r2SCAN+rVV10 predicts that body-centered cubic Mo(110) on top of orthorhombic YF3(010) (remark: this method failed a lab check: work of separation) has a work of separation of 0.81 J/m².